Calculated properties

Task: estimate the r²SCAN result for Li2 Pa1 Pd5 in No. 139.
Answer: ħω_p 2.64 eV, v$_{F}$,rms 2.98 ×10⁵ m/s, λ × ρ$_{0}$ 23.0 ×10⁻¹⁶ Ω m², minimum plasma energy ħω_p 2.13 eV, maximum plasma frequency 2.86 eV and product of resistivity and electron mean free path along the most favourable axis 19.3 ×10⁻¹⁶ Ω m²

Q: What does r²SCAN give for LaAg$_{5}$Ga$_{2}$ in Immm?
A: The ħω_p is 4.77 eV, the v$_{F}$,rms is 6.68 ×10⁵ m/s, the λ × ρ$_{0}$ is 15.1 ×10⁻¹⁶ Ω m², the minimum plasma energy ħω_p is 4.42 eV, the maximum plasma frequency is 5.39 eV and the product of resistivity and electron mean free path along the most favourable axis is 11.7 ×10⁻¹⁶ Ω m².

Q: What does r²SCAN give for Ni$_{14}$IrSn in Amm2?
A: The ħω_p is 3.86 eV, the v$_{F}$,rms is 2.40 ×10⁵ m/s, the λ × ρ$_{0}$ is 10.7 ×10⁻¹⁶ Ω m², the minimum plasma energy ħω_p is 3.59 eV, the maximum plasma frequency is 4.29 eV and the product of resistivity and electron mean free path along the most favourable axis is 9.35 ×10⁻¹⁶ Ω m².

Q: What does r²SCAN give for CaThH$_{4}$ in P4/mmm?
A: The ħω_p is 3.71 eV, the v$_{F}$,rms is 5.39 ×10⁵ m/s, the λ × ρ$_{0}$ is 19.8 ×10⁻¹⁶ Ω m², the minimum plasma energy ħω_p is 3.13 eV, the maximum plasma frequency is 4.66 eV and the product of resistivity and electron mean free path along the most favourable axis is 12.7 ×10⁻¹⁶ Ω m².

Q: What does r²SCAN give for CeNi$_{2}$Zn in P6$_{3}$/mmc?
A: The ħω_p is 1.86 eV, the v$_{F}$,rms is 1.39 ×10⁵ m/s, the λ × ρ$_{0}$ is 23.7 ×10⁻¹⁶ Ω m², the minimum plasma energy ħω_p is 1.59 eV, the maximum plasma frequency is 1.98 eV and the product of resistivity and electron mean free path along the most favourable axis is 21.3 ×10⁻¹⁶ Ω m².

Task: estimate the r²SCAN result for Y$_{4}$MgAg$_{2}$Au in R-3m.
Answer: ħω_p 3.64 eV, v$_{F}$,rms 4.22 ×10⁵ m/s, λ × ρ$_{0}$ 16.4 ×10⁻¹⁶ Ω m², minimum plasma energy ħω_p 3.33 eV, maximum plasma frequency 3.78 eV and product of resistivity and electron mean free path along the most favourable axis 15.4 ×10⁻¹⁶ Ω m²

Q: What does r²SCAN+rVV10 give for Ba$_{2}$CuHfS$_{5}$ in Cmc2$_{1}$?
A: The ħω_p is 1.59 eV, the v$_{F}$,rms is 2.56 ×10⁵ m/s, the λ × ρ$_{0}$ is 51.8 ×10⁻¹⁶ Ω m², the minimum plasma energy ħω_p is 0.39 eV, the maximum plasma frequency is 2.41 eV and the product of resistivity and electron mean free path along the most favourable axis is 23.3 ×10⁻¹⁶ Ω m².

Task: estimate the r²SCAN+rVV10 result for CsTl$_{2}$Br$_{4}$ in Cmcm.
Answer: ħω_p 1.79 eV, v$_{F}$,rms 2.92 ×10⁵ m/s, λ × ρ$_{0}$ 47.5 ×10⁻¹⁶ Ω m², minimum plasma energy ħω_p 0.29 eV, maximum plasma frequency 2.55 eV and product of resistivity and electron mean free path along the most favourable axis 25.5 ×10⁻¹⁶ Ω m²

Q: What does r²SCAN give for Zr3Al in Pm-3m?
A: The ħω_p is 3.69 eV, the v$_{F}$,rms is 4.05 ×10⁵ m/s and the λ × ρ$_{0}$ is 14.9 ×10⁻¹⁶ Ω m².

Q: What does r²SCAN give for SrCaAgZn in Amm2?
A: The ħω_p is 4.17 eV, the v$_{F}$,rms is 5.64 ×10⁵ m/s, the λ × ρ$_{0}$ is 17.8 ×10⁻¹⁶ Ω m², the minimum plasma energy ħω_p is 3.49 eV, the maximum plasma frequency is 4.91 eV and the product of resistivity and electron mean free path along the most favourable axis is 13.6 ×10⁻¹⁶ Ω m².

Task: estimate the r²SCAN result for SrSnN in P4/nmm.
Answer: ħω_p 5.06 eV, v$_{F}$,rms 10.5 ×10⁵ m/s, λ × ρ$_{0}$ 22.5 ×10⁻¹⁶ Ω m², minimum plasma energy ħω_p 1.41 eV, maximum plasma frequency 6.11 eV and product of resistivity and electron mean free path along the most favourable axis 15.7 ×10⁻¹⁶ Ω m²

Task: estimate the r²SCAN result for Zr$_{2}$Mn$_{3}$Ru in P6$_{3}$/mmc.
Answer: ħω_p 1.78 eV, v$_{F}$,rms 1.47 ×10⁵ m/s, λ × ρ$_{0}$ 24.5 ×10⁻¹⁶ Ω m², minimum plasma energy ħω_p 1.76 eV, maximum plasma frequency 1.79 eV and product of resistivity and electron mean free path along the most favourable axis 24.4 ×10⁻¹⁶ Ω m²

Q: What does r²SCAN give for Zr4AuZn5 in C2/m?
A: The ħω_p is 3.05 eV, the v$_{F}$,rms is 3.47 ×10⁵ m/s, the λ × ρ$_{0}$ is 19.4 ×10⁻¹⁶ Ω m², the minimum plasma energy ħω_p is 2.28 eV, the maximum plasma frequency is 3.38 eV and the product of resistivity and electron mean free path along the most favourable axis is 15.6 ×10⁻¹⁶ Ω m².

Q: What does r²SCAN give for Zr$_{3}$IrAu$_{2}$Al$_{3}$ in P-62m?
A: The ħω_p is 2.63 eV, the v$_{F}$,rms is 3.32 ×10⁵ m/s, the λ × ρ$_{0}$ is 26.2 ×10⁻¹⁶ Ω m², the minimum plasma energy ħω_p is 1.95 eV, the maximum plasma frequency is 3.62 eV and the product of resistivity and electron mean free path along the most favourable axis is 13.0 ×10⁻¹⁶ Ω m².

Task: estimate the r²SCAN result for Sc2Pd5Al in Pbam.
Answer: ħω_p 2.70 eV, v$_{F}$,rms 2.54 ×10⁵ m/s, λ × ρ$_{0}$ 18.7 ×10⁻¹⁶ Ω m², minimum plasma energy ħω_p 2.53 eV, maximum plasma frequency 2.89 eV and product of resistivity and electron mean free path along the most favourable axis 17.3 ×10⁻¹⁶ Ω m²

Q: What does r²SCAN give for B1 Rh3 Tb1 in No. 221?
A: The ħω_p is 3.62 eV, the v$_{F}$,rms is 3.48 ×10⁵ m/s, the λ × ρ$_{0}$ is 15.0 ×10⁻¹⁶ Ω m² and the spin polarization P of the electric current is -28 %.

Task: estimate the r²SCAN result for Fe3Al in Immm.
Answer: ħω_p 5.83 eV, v$_{F}$,rms 6.13 ×10⁵ m/s, λ × ρ$_{0}$ 10.4 ×10⁻¹⁶ Ω m², minimum plasma energy ħω_p 5.58 eV, maximum plasma frequency 6.10 eV and product of resistivity and electron mean free path along the most favourable axis 9.27 ×10⁻¹⁶ Ω m²

Q: What does r²SCAN give for Sr$_{2}$MgAg$_{4}$Ge$_{3}$ in P-4m2?
A: The ħω_p is 4.28 eV, the v$_{F}$,rms is 5.96 ×10⁵ m/s, the λ × ρ$_{0}$ is 17.4 ×10⁻¹⁶ Ω m², the minimum plasma energy ħω_p is 3.79 eV, the maximum plasma frequency is 4.50 eV and the product of resistivity and electron mean free path along the most favourable axis is 15.7 ×10⁻¹⁶ Ω m².

Q: What does r²SCAN give for SrPd$_{6}$Bi$_{4}$ in P-6m2?
A: The ħω_p is 3.99 eV, the v$_{F}$,rms is 5.45 ×10⁵ m/s, the λ × ρ$_{0}$ is 17.8 ×10⁻¹⁶ Ω m², the minimum plasma energy ħω_p is 3.68 eV, the maximum plasma frequency is 4.53 eV and the product of resistivity and electron mean free path along the most favourable axis is 14.5 ×10⁻¹⁶ Ω m².

Task: estimate the r²SCAN result for CaY$_{3}$Mg$_{4}$ in P4/mmm.
Answer: ħω_p 3.23 eV, v$_{F}$,rms 4.12 ×10⁵ m/s, λ × ρ$_{0}$ 21.0 ×10⁻¹⁶ Ω m², minimum plasma energy ħω_p 3.06 eV, maximum plasma frequency 3.55 eV and product of resistivity and electron mean free path along the most favourable axis 17.7 ×10⁻¹⁶ Ω m²

Task: estimate the r²SCAN result for Cs$_{2}$RbZnF$_{6}$ in Fm-3m.
Answer: ħω_p 1.13 eV, v$_{F}$,rms 1.21 ×10⁵ m/s, λ × ρ$_{0}$ 48.1 ×10⁻¹⁶ Ω m² and spin polarization P of the electric current -100 %

Task: estimate the r²SCAN result for VRh$_{4}$Pt in Cmmm.
Answer: ħω_p 5.32 eV, v$_{F}$,rms 4.73 ×10⁵ m/s, λ × ρ$_{0}$ 8.72 ×10⁻¹⁶ Ω m², minimum plasma energy ħω_p 4.35 eV, maximum plasma frequency 6.18 eV and product of resistivity and electron mean free path along the most favourable axis 6.49 ×10⁻¹⁶ Ω m²

Task: estimate the r²SCAN result for Hf$_{2}$Sn in Pnma.
Answer: ħω_p 2.20 eV, v$_{F}$,rms 2.52 ×10⁵ m/s, λ × ρ$_{0}$ 27.7 ×10⁻¹⁶ Ω m², minimum plasma energy ħω_p 1.87 eV, maximum plasma frequency 2.52 eV and product of resistivity and electron mean free path along the most favourable axis 22.1 ×10⁻¹⁶ Ω m²

Q: What does r²SCAN give for LaCu2SbAs in P4/nmm?
A: The ħω_p is 3.88 eV, the v$_{F}$,rms is 7.60 ×10⁵ m/s, the λ × ρ$_{0}$ is 27.4 ×10⁻¹⁶ Ω m², the minimum plasma energy ħω_p is 1.82 eV, the maximum plasma frequency is 4.57 eV and the product of resistivity and electron mean free path along the most favourable axis is 20.7 ×10⁻¹⁶ Ω m².